Computed values

According to r2SCAN+U, Pu₂YF₈ (space group C2/m, monoclinic) has an average net Bader charge per Y atom of 2.42 e, an average net Bader charge per Pu atom of 2.05 e and an average net Bader charge per F atom of -0.81 e.
According to r²SCAN, SnNi₂LaAs (space group P4/nmm, tetragonal) has an average net Bader charge per La atom of 1.56 e, an average net Bader charge per Ni atom of -0.36 e, an average net Bader charge per Sn atom of -0.27 e and an average net Bader charge per As atom of -0.57 e.
According to r2SCAN+rVV10, In3SnTe4 (space group I4/mmm) has an average net Bader charge per In atom of 0.67 e, an average net Bader charge per Sn atom of 0.67 e and an average net Bader charge per Te atom of -0.67 e.
According to r²SCAN, Cd₄Li₃RbF₁₂ (space group Im3̄, cubic) has an average net Bader charge per Rb atom of 0.89 e, an average net Bader charge per Li atom of 0.93 e, an average net Bader charge per Cd atom of 1.50 e and an average net Bader charge per F atom of -0.80 e.
At the r2SCAN+rVV10 level, C₈H₂₀N₂O₂Sn (space group Aea2, orthorhombic) shows an average net Bader charge per N atom of -1.13 e, an average net Bader charge per H atom of 0.02 e, an average net Bader charge per Sn atom of 1.29 e, an average net Bader charge per C atom of 0.37 e and an average net Bader charge per O atom of -1.23 e.
According to r²SCAN, AuPt₄Mg₅ (space group P4/mmm, tetragonal) has an average net Bader charge per Mg atom of 1.62 e, an average net Bader charge per Pt atom of -1.69 e and an average net Bader charge per Au atom of -1.37 e.
According to r2SCAN+rVV10, KNaRuCl6 (space group P-31c) has an average net Bader charge per K atom of 0.87 e, an average net Bader charge per Na atom of 0.88 e, an average net Bader charge per Ru atom of 1.46 e and an average net Bader charge per Cl atom of -0.54 e.
According to r²SCAN, Mg₉YSr₂ (space group R3̄m, rhombohedral) has an average net Bader charge per Sr atom of 1.18 e, an average net Bader charge per Y atom of 1.31 e and an average net Bader charge per Mg atom of -0.41 e.
According to r²SCAN, Au₆HfSc (space group C2/m, monoclinic) has an average net Bader charge per Sc atom of 1.73 e, an average net Bader charge per Hf atom of 1.95 e and an average net Bader charge per Au atom of -0.61 e.
At the r2SCAN+U+rVV10 level, CrRb₂Br₆ (space group Fm3̄m, cubic) shows an average net Bader charge per Rb atom of 0.86 e, an average net Bader charge per Cr atom of 1.48 e and an average net Bader charge per Br atom of -0.53 e.
At the r²SCAN level, Al₄NbTi₅ (space group P4/mmm, tetragonal) shows an average net Bader charge per Ti atom of 0.79 e, an average net Bader charge per Nb atom of -0.76 e and an average net Bader charge per Al atom of -0.80 e.
At the r²SCAN level, MgHfAuIn (space group P4mm) shows an average net Bader charge per Mg atom of 1.57 e, an average net Bader charge per Hf atom of 1.21 e, an average net Bader charge per Au atom of -1.79 e and an average net Bader charge per In atom of -0.99 e.
At the r2SCAN+rVV10 level, PuBiRb₂Se₄ (space group P2/m, monoclinic) shows an average net Bader charge per Rb atom of 0.79 e, an average net Bader charge per Bi atom of 1.19 e, an average net Bader charge per Pu atom of 1.75 e and an average net Bader charge per Se atom of -1.13 e.
At the r²SCAN level, Cu6Zn3Al (space group P21/m) shows an average net Bader charge per Cu atom of -0.33 e, an average net Bader charge per Zn atom of 0.17 e and an average net Bader charge per Al atom of 1.50 e.
According to r2SCAN+rVV10, C₁₇H₁₃FN₂OS (space group P1̄, triclinic) has an average net Bader charge per C atom of 0.18 e, an average net Bader charge per H atom of 0.10 e, an average net Bader charge per O atom of -1.21 e, an average net Bader charge per N atom of -1.30 e, an average net Bader charge per S atom of 0.04 e and an average net Bader charge per F atom of -0.69 e.
At the r²SCAN level, Pd₁₂Ti₆Mg (space group R3̄, rhombohedral) shows an average net Bader charge per Mg atom of 1.61 e, an average net Bader charge per Ti atom of 1.37 e and an average net Bader charge per Pd atom of -0.82 e.
At the r²SCAN level, PtSc₅ (space group C2/m, monoclinic) shows an average net Bader charge per Pt atom of -2.89 e.
At the r²SCAN level, Ga₂Mo (space group Cmcm, orthorhombic) shows an average net Bader charge per Mo atom of 0.19 e and an average net Bader charge per Ga atom of -0.10 e.
According to r²SCAN, Ta₂ScBa₃O₉ (space group P3̄m1, trigonal) has an average net Bader charge per Ba atom of 1.57 e, an average net Bader charge per Sc atom of 2.04 e, an average net Bader charge per Ta atom of 2.81 e and an average net Bader charge per O atom of -1.37 e.
At the r²SCAN level, Sr₂RbIO₆ (space group R3̄, rhombohedral) shows an average net Bader charge per Rb atom of 0.85 e, an average net Bader charge per Sr atom of 1.65 e, an average net Bader charge per I atom of 3.63 e and an average net Bader charge per O atom of -1.30 e.
According to r²SCAN, Ir₂NdGe₂ (space group P4/nmm, tetragonal) has an average net Bader charge per Nd atom of 1.69 e, an average net Bader charge per Ir atom of -1.13 e and an average net Bader charge per Ge atom of 0.29 e.
At the r²SCAN level, La₃N₂Se (space group P3̄m1, trigonal) shows an average net Bader charge per La atom of 1.67 e, an average net Bader charge per N atom of -1.85 e and an average net Bader charge per Se atom of -1.31 e.
According to r2SCAN+rVV10, C16H20N8O8Zn (space group P-1) has an average net Bader charge per Zn atom of 1.36 e, an average net Bader charge per C atom of 0.70 e, an average net Bader charge per O atom of -1.26 e, an average net Bader charge per N atom of -1.32 e and an average net Bader charge per H atom of 0.40 e.
At the r2SCAN+U level, V₄O₇F₅ (space group P1, triclinic) shows an average net Bader charge per V atom of 2.37 e, an average net Bader charge per O atom of -0.86 e and an average net Bader charge per F atom of -0.69 e.